DFT results

Within r²SCAN+rVV10, BaCuSnAs$_2$ in C2/m, no. 12 is found to have a computed band gap of 0.00 eV.
InAlF$_4$ in C2/c, no. 15 was studied in hybrid DFT (HSE06), where its computed band gap equals 3.20 eV.
Mg$_3$Zn$_2$Ga$_9$ in Immm, no. 71 was studied in DFT (r2SCAN), where its reflectance (450 nm) equals 78 %, its reflectance (550 nm) equals 78 %, its reflectance (633 nm) equals 75 % and its reflectance (650 nm) equals 75 %.
TmCuB$_5$O$_{10}$ in Ibam, no. 72 was studied in r²SCAN+U, where its field gradient Vzz (Cu) equals -18.3 ×10²¹ V/m², its field gradient's asymmetry (Cu) equals 0.13, its quadrupole coupling size (Cu) equals 97.2 MHz and its highest NQR line (Cu) equals 48.7 MHz.
TiPd$_2$In in P4/mmm, no. 123 was studied in DFT (PBEsol), where its volume equals 16.4 Å³ per atom.
LaPdAsO in P4/nmm, no. 129 was studied in DFT (r2SCAN), where its colour CIELAB (L*) equals 62, its colour CIELAB (a*) equals -10, its colour CIELAB (b*) equals -6 and its colour CIELAB (C*) equals 12.
Within DFT (r2SCAN), TiFe2ZnC2 in P63/mmc is found to have a shear modulus of 100 GPa and a Young's modulus of 255 GPa.
the Fe$_4$ZnGa(100) surface in C2/m, no. 12 (7.0 Å thick film) was studied in HISS (remark: doubtful: the cells may differ in a second way, such as a distortion that only some of them made, so their differences needn't come from the stated change), where its work function equals 4.64 eV.